DFT results

We ran r2SCAN on LaScCu10 intermetallic (Pmmm) and found that its 5d-projected electron count per La site in the occupied bands is 2.5, its mean energy of the filled lanthanum 5d states measured from the Fermi level is -2.86 eV, its 4f-projected electron count per La site in the occupied bands is 0.2, its mean energy of the filled lanthanum 4f states measured from the Fermi level is -2.48 eV, its 3d-projected electron count per Sc site in the occupied bands is 1.8 and its mean energy of the filled scandium 3d states measured from the Fermi level is -2.36 eV.
We ran r2SCAN+rVV10 on K2O(111) deposited on Sb2Te3(0001) and found that its interfacial work of separation is 0.447 J m⁻², its shortest distance across the interface is 3.76 Å and its dipole-induced potential shift at the interface is -2.33 eV.
We ran Meep, on r2SCAN with the gap of HSE06 on Ca3Ta4O12F2 (R-3m) and found that its zone efficiency of a planar lens at 365 nm is 61 %.
We ran r2SCAN on zirconium platinum germanide (Zr2PtGe2) (P4/mbm) and found that its abs. cross section per particle volume (small sphere in water, 400–700 nm) is 13 μm²/μm³ and its abs. cross section per particle volume (small sphere in water, 700–1350 nm) is 4.4 μm²/μm³.
When Mo2RhCo intermetallic (Pmmm) (+3.6% [001] uniaxial strain, lateral dimensions fixed) is calculated with PBEsol, the lowest ω_opt(Γ) (< 0 if imaginary) is 129.9 cm^-1.
We ran r2SCAN+rVV10 on P-6m2 WC(11-20) on Pmn21 Cu2MgSiSe4(010) and found that its shortest distance across the interface is 1.91 Å and its dipole-induced potential shift at the interface is -0.197 eV.
We ran r2SCAN on Ba2RhPdIn6 intermetallic (Immm) and found that its ⟨q_Bader⟩(Ba) is 1.13 e, its ⟨q_Bader⟩(Rh) is -0.99 e, its ⟨q_Bader⟩(Pd) is -0.95 e and its ⟨q_Bader⟩(In) is -0.05 e.
We ran r2SCAN+U on pyrochlore V2Lu2O7 and found that its wavenumber of the softest optical phonon is 35 cm^-1.
We ran r2SCAN+rVV10 on Ni3Se2(10-11) deposited on BaZrO3(100) (remark: this method failed a lab check: work of separation) and found that its interfacial work of separation is 0.910 J m⁻².
When a Cl_S center in barium palladium sulfide (BaPd2S4) (P2_1/m) (Wyckoff position 2e at (0.8, 0.25, 0.51)) is calculated with DD-RSH-CAM, the E(+1/0) - E_VBM is 0.63 eV, the donor ionization energy (+1/0) is 1.41 eV, the acceptor ionization energy (0/-1) is 1.31 eV and the E_CBM - E(0/-1) is 0.73 eV.
We ran r2SCAN+rVV10 on Na3NpO4(OH)2·6H2O (C2/c) and found that its hole effective density of states (Nv) at 300 K is 1.6e+21 cm^-3 and its energy spacing of the two uppermost valence bands is 0.00 eV.
We ran r2SCAN on calcium molybdenum oxide (Ca3MoO6) (P2_1/c) and found that its ⟨V_Bader⟩(Ca) is 11.6 Å3, its ⟨V_Bader⟩(Mo) is 8.3 Å3 and its ⟨V_Bader⟩(O) is 14.1 Å3.
When calcium manganese nitride (Ca2MnN2) (C2/m) is calculated with r2SCAN, the bulk modulus B is 85 GPa.
When Ca3ZnIn3 intermetallic (C2/m) is calculated with r2SCAN, the DOS at EF is 0.53 per eV per atom.
When lithium copper cobalt oxide (Li4CuCo5O12) (C2) is calculated with r2SCAN+U, the ⟨V_Bader⟩(Li) is 3.0 Å3, the ⟨V_Bader⟩(Cu) is 7.6 Å3, the ⟨V_Bader⟩(Co) is 6.8 Å3 and the ⟨V_Bader⟩(O) is 12.0 Å3.
We ran r2SCAN on MgGeN2O8 (C2/m) and found that its reciprocal of the direction-averaged inverse hole effective mass is 1.871 m_e.
When a (110)-oriented surface of Mn3Co5Ni2 intermetallic (P4/mmm) (thickness t = 6.9 Å) is calculated with HSE06 (remark: not the ground state; doubtful), the electron work function is 4.1 eV.
When scandium molybdenum oxide (Sc2MoO6) (I-42m) is calculated with G0W0+BSE, the exciton binding energy (lowest direct state) is 0.982 eV, the first bright exciton energy EX is 4.959 eV and the index of refraction at 589 nm (excitons included) is 2.177.
When magnesium tin telluride (MgSn5Te6) (C2/m) is calculated with r2SCAN+rVV10, the energy above the hull (EAH) is 20 meV/atom, the cohesion energy is 3.24 eV/atom, the calculated density is 6.20 g/cm³ and the SOC-corrected formation energy is -0.375 eV/atom.
We ran r2SCAN on barium cerium copper sulfide (Ba2CeCu2S5) (C2/m) and found that its C46 is 4.1 GPa.
We ran r2SCAN on TiV intermetallic (P2_1/m) and found that its near-Fermi-level density of states (DOS, window half-width ≈ 0.2 eV) is 1.545 states/eV per atom, its Fermi velocity averaged over the Fermi surface is 2.144 10⁵ m/s, its unscreened plasma energy averaged over polarisation directions is 4.327 eV and its direction-averaged ρλ is 7.354 10⁻¹⁶ Ω m².
We ran r2SCAN+U shifted to the HSE06 gap on thallium copper cobalt fluoride (Tl2CuCo3F12) (P1) and found that its computed energy difference ΔE (absorption onset minus band gap) is 0.00 eV, its direct absorption onset at α = 10 μm⁻¹ is 1.89 eV and its maximum theoretical PV efficiency for a 0.5-micrometer-thick absorber (direct absorption only) is 21.7 %.
When V3MnFe intermetallic (C2/m) is calculated with r2SCAN, the ⟨V_Bader⟩(V) is 11.0 Å3, the ⟨V_Bader⟩(Mn) is 14.1 Å3 and the ⟨V_Bader⟩(Fe) is 14.2 Å3.
When a (110)-oriented surface of Hf2MnIr intermetallic (P4/mmm) (thickness t = 4.5 Å) is calculated with HSE06, the net magnetization is 0.7 μB per atom.